{"compound": "monoclinic Ag7Ca3Zn4", "space_group": "C2/m, no. 12", "method": "r²SCAN", "minimum silver–zinc bond distance d_min [Å]": 2.61, "minimum calcium–zinc bond distance d_min [Å]": 3.12}
{"compound": "monoclinic Ca5Se6Sr", "space_group": "C2/m, no. 12", "method": "r²SCAN", "average volume per atom [Å³/atom]": 26.9}
{"compound": "tetragonal Cu3Pt", "space_group": "I4/mmm, no. 139", "method": "r²SCAN", "per-atom electron population of the occupied Pt(5d) states": 9.3, "Pt 5d-band center vs. EF (occupied states) [eV]": -3.20, "per-atom electron population of the occupied Cu(3d) states": 9.8, "Cu 3d-band center vs. EF (occupied states) [eV]": -2.62}
{"compound": "Zr2GaSeS3", "space_group": "C2/m", "method": "GGA-PBEsol", "formation enthalpy [eV/atom]": -1.30}
{"compound": "rhombohedral Sr2Zn7", "space_group": "R-3m, no. 166", "method": "r²SCAN", "perceptual lightness L*": 84, "a*": 3, "CIE b*": -1, "C*": 3}
{"compound": "tetragonal CeIrSi2Tc", "space_group": "I-4m2, no. 119", "method": "r²SCAN", "mean net atomic charge of Ce from Bader analysis [e]": 1.59, "mean net atomic charge of Tc from Bader analysis [e]": -0.58, "mean net atomic charge of Ir from Bader analysis [e]": -1.71, "mean net atomic charge of Si from Bader analysis [e]": 0.35}
{"compound": "monoclinic AgLaMg11", "space_group": "C2/m, no. 12", "method": "r²SCAN", "per-atom electron population of the occupied La(5d) states": 3.2, "La 5d-band center vs. EF (occupied states) [eV]": -1.18, "per-atom electron population of the occupied La(4f) states": 0.1, "La 4f-band center vs. EF (occupied states) [eV]": -0.88, "per-atom electron population of the occupied Ag(4d) states": 9.9, "Ag 4d-band center vs. EF (occupied states) [eV]": -5.24}
{"compound": "LiNbO3-type ZnGeO3", "space_group": "R3c", "system": "Li on Zn's site", "method": "r2SCAN with HSE06 band edges", "remark": "further charges may be stable", "E_ZPL (electron capture, initial charge 0) [eV]": 3.00, "relaxation energy for electron capture in charge state 0 [eV]": 0.78, "mean phonon energy of the q → q − 1 electron-capture transition with q = 0 [meV]": 62, "lower bound on the HR factor for electron capture at charge 0": 12.5, "classical activation energy for non-radiative electron capture by a centre of charge 0 [eV]": 1.59, "luminescence peak if a centre of charge 0 captures an electron radiatively [eV]": 2.22}